compound  space group  method  result
triclinic Na7Be8MnSiO32As7  #1  r2SCAN  unit-cell volume 661.9 Å³; number of formula units Z 1
tetragonal In4PAs2Sb  #115  PET-OMAD-S (machine-learned potential)  unit-cell volume 231.8 Å³; number of formula units Z 1
Lu2NiZn  Fm-3m  PBEsol  unit-cell volume 297.1 Å³; number of atoms in the cell 16
Sc2NiPt  Fm-3m  r2SCAN  unit-cell volume (16 atoms) 267.4 Å³